DFT results

monoclinic Na2AgMgF6 [P2_1/c]
functional: r²SCAN
electron DOS effective mass: 29 m_0
electron effective density of states (Nc) at room temperature: 3.9e+21 cm^-3
spacing of the two lowest conduction bands in the spin channel of the CBM: 0.00 eV
hole DOS mass mdh: 34 m_0
valence-band effective DOS at room temperature: 5e+21 cm^-3
ΔE to next VB (same spin): 0.00 eV

tetragonal BaCu4VO(PO4)4 [P42_12]
functional: r2SCAN+U
electron DOS effective mass: 20 m_0
electron effective density of states (Nc) at room temperature: 2.3e+21 cm^-3
spacing of the two lowest conduction bands in the spin channel of the CBM: 0.00 eV
hole DOS mass mdh: 18 m_0
valence-band effective DOS at room temperature: 2e+21 cm^-3
ΔE to next VB (same spin): 0.00 eV